compound  space group  method  remark  result
B2 W0.5Mo0.5  Pm-3m  r2SCAN  -  electronic density of states near the Fermi level (within about 0.2 eV) 0.485 states/eV per atom; ħω_p (directional average) 7.337 eV; directionally averaged resistivity–mean free path product 7.543 10⁻¹⁶ Ω m²
B2 AgSc  Pm-3m  PBEsol  -  electronic density of states near the Fermi level (within about 0.2 eV) 0.844 states/eV per atom; average electron speed at the Fermi level 4.382 10⁵ m/s; isotropic shear modulus μ (Hill approximation) 34.57 GPa; Hill-averaged Young's modulus 92.16 GPa; single-crystal elastic constant C11 119.3 GPa; single-crystal elastic constant C12 78.33 GPa
fluorite-type Ga2Pt  -  PBE  -  electronic density of states near the Fermi level (within about 0.2 eV) 0.377 states/eV per atom; average electron speed at the Fermi level 10.65 10⁵ m/s
AlZn  Fd-3m  PBEsol  doubtful  electronic density of states near the Fermi level (within about 0.2 eV) 0.351 states/eV per atom